{"formula": "tetragonal Ti2In", "sg": "I4/mmm", "xc": "r2SCAN meta-GGA", "Fermi-level density of states [per eV per atom]": 0.63}
{"formula": "CaAu", "sg": "Pnma", "xc": "r2SCAN meta-GGA", "Fermi-level density of states [per eV per atom]": 0.48}
{"formula": "tetragonal Mg2Pd5SnSi2", "sg": "P4/mbm", "xc": "r2SCAN meta-GGA", "Fermi-level density of states [per eV per atom]": 0.30}
{"formula": "Rb6NbI12", "sg": "R-3", "xc": "r2SCAN+rVV10", "Fermi-level density of states [per eV per atom]": 0.76}
{"formula": "orthorhombic Mg5Rh2Ag", "sg": "Pbam", "xc": "r2SCAN meta-GGA", "Fermi-level density of states [per eV per atom]": 0.49}
{"formula": "orthorhombic SrCr6Ge6", "sg": "Amm2", "xc": "r2SCAN meta-GGA", "Fermi-level density of states [per eV per atom]": 0.31}
{"formula": "trigonal Li3CmAs2", "sg": "P-3m1", "xc": "r2SCAN meta-GGA", "Fermi-level density of states [per eV per atom]": 0.011}
{"formula": "Sc9Sn3N2", "sg": "P-3m1", "xc": "r2SCAN meta-GGA", "Fermi-level density of states [per eV per atom]": 0.64}
{"formula": "tetragonal Ba2Ir3CuSb4", "sg": "P-4m2", "xc": "r2SCAN meta-GGA", "Fermi-level density of states [per eV per atom]": 0.50}
{"formula": "LaAg6Zn2", "sg": "P4/mmm", "xc": "r2SCAN meta-GGA", "Fermi-level density of states [per eV per atom]": 0.43}
{"formula": "rhombohedral TaCo3", "sg": "R-3m", "xc": "r2SCAN meta-GGA", "Fermi-level density of states [per eV per atom]": 0.75}
{"formula": "trigonal Sr3ScSn2O9", "sg": "P-3m1", "xc": "r2SCAN meta-GGA", "Fermi-level density of states [per eV per atom]": 0.33}
{"formula": "orthorhombic RhGa3", "sg": "Cmcm", "xc": "r2SCAN meta-GGA", "Fermi-level density of states [per eV per atom]": 0.30}
{"formula": "orthorhombic Ba2Te2Se5", "sg": "Imma", "xc": "r2SCAN+rVV10", "Fermi-level density of states [per eV per atom]": 0.22}
{"formula": "orthorhombic Pd4AgB", "sg": "Immm", "xc": "r2SCAN meta-GGA", "Fermi-level density of states [per eV per atom]": 0.29}
{"formula": "Zr6FeSe2", "sg": "P-62m", "xc": "r2SCAN meta-GGA", "Fermi-level density of states [per eV per atom]": 0.54}
{"formula": "monoclinic Sr3Al2Ge4", "sg": "C2/m", "xc": "r2SCAN meta-GGA", "Fermi-level density of states [per eV per atom]": 0.39}
{"formula": "monoclinic Ni2Rh3Pt4", "sg": "C2/m", "xc": "r2SCAN meta-GGA", "Fermi-level density of states [per eV per atom]": 1.16}
{"formula": "tetragonal LaCo2Si2", "sg": "P4/nmm", "xc": "r2SCAN meta-GGA", "Fermi-level density of states [per eV per atom]": 0.68}
{"formula": "hexagonal Pt3Ag3Au", "sg": "P63/m", "xc": "r2SCAN meta-GGA", "Fermi-level density of states [per eV per atom]": 0.42}
{"formula": "Sc4SnAsTe2", "sg": "P2/m", "xc": "r2SCAN meta-GGA", "Fermi-level density of states [per eV per atom]": 0.34}
{"formula": "orthorhombic LaSn", "sg": "Cmmm", "xc": "r2SCAN meta-GGA", "Fermi-level density of states [per eV per atom]": 0.53}
{"formula": "cubic Zr6Zn23", "sg": "Fm-3m", "xc": "r2SCAN meta-GGA", "Fermi-level density of states [per eV per atom]": 0.47}
{"formula": "orthorhombic Ti3RhIr2", "sg": "Cmmm", "xc": "r2SCAN meta-GGA", "Fermi-level density of states [per eV per atom]": 0.99}
{"formula": "cubic Ba3Pd4Zn4", "sg": "I-43m", "xc": "r2SCAN meta-GGA", "Fermi-level density of states [per eV per atom]": 0.62}
{"formula": "monoclinic SrPt2SnSb", "sg": "P21/m", "xc": "r2SCAN meta-GGA", "Fermi-level density of states [per eV per atom]": 0.40}
{"formula": "orthorhombic HfTi4Al", "sg": "Cmmm", "xc": "r2SCAN meta-GGA", "Fermi-level density of states [per eV per atom]": 1.19}
{"formula": "orthorhombic Ba3Pd3Ge", "sg": "Cmcm", "xc": "r2SCAN meta-GGA", "Fermi-level density of states [per eV per atom]": 0.68}
{"formula": "γ-MoC", "sg": "P-6m2", "xc": "r2SCAN meta-GGA", "Fermi-level density of states [per eV per atom]": 0.19}
{"formula": "tetragonal ThOs2Si2", "sg": "I4/mmm", "xc": "r2SCAN meta-GGA", "Fermi-level density of states [per eV per atom]": 0.49}
{"formula": "orthorhombic CaPdAg2", "sg": "Cmcm", "xc": "r2SCAN meta-GGA", "Fermi-level density of states [per eV per atom]": 0.34}
{"formula": "BiCu2O4", "sg": "Fddd", "xc": "r2SCAN+U", "Fermi-level density of states [per eV per atom]": 0.27}